KTaCl6 (space group C2/c) by r2SCAN+rVV10 -> band-gap shift per unit pressure -65.9 meV/GPa, calculated band-gap deformation potential dE_g/d ln V 1.11 eV, calculated volume deformation potential of the minimum direct band gap 0.61 eV, K 16.9 GPa
Au3AsS3 (space group R3c) by r2SCAN meta-GGA -> band-gap shift per unit pressure -52.9 meV/GPa, calculated band-gap deformation potential dE_g/d ln V 1.85 eV, calculated volume deformation potential of the minimum direct band gap 0.76 eV, K 35.0 GPa
AuInCr4S8 (space group F-43m) by r2SCAN meta-GGA -> band-gap shift per unit pressure -23.7 meV/GPa, calculated band-gap deformation potential dE_g/d ln V 2.21 eV, calculated volume deformation potential of the minimum direct band gap 2.21 eV, log-log slope of magnetic moment versus volume 0.42, K 93.3 GPa
Ag2GeTeO6 (space group R3) by r2SCAN meta-GGA -> band-gap shift per unit pressure 3.8 meV/GPa, calculated band-gap deformation potential dE_g/d ln V -0.43 eV, calculated volume deformation potential of the minimum direct band gap -0.46 eV, K 113 GPa
NaScS2 (space group R-3m) by r2SCAN meta-GGA -> band-gap shift per unit pressure -30.8 meV/GPa, calculated band-gap deformation potential dE_g/d ln V 1.72 eV, calculated volume deformation potential of the minimum direct band gap -0.24 eV, K 55.7 GPa
Ba2Ca(HPO4)2(H2PO4)2 (space group P2_1/c) by r2SCAN meta-GGA -> band-gap shift per unit pressure 106 meV/GPa, calculated band-gap deformation potential dE_g/d ln V -5.74 eV, calculated volume deformation potential of the minimum direct band gap -5.83 eV, K 54.1 GPa
Ca2Fe3O8 (space group P-1) by r2SCAN+U -> band-gap shift per unit pressure -16.0 meV/GPa, calculated band-gap deformation potential dE_g/d ln V 1.74 eV, calculated volume deformation potential of the minimum direct band gap 1.30 eV, log-log slope of magnetic moment versus volume 0.23, K 109 GPa
Tl3Sc2SbS6 (space group C2/m) by r2SCAN meta-GGA -> band-gap shift per unit pressure -36.5 meV/GPa, calculated band-gap deformation potential dE_g/d ln V 1.94 eV, calculated volume deformation potential of the minimum direct band gap 0.78 eV, K 53.2 GPa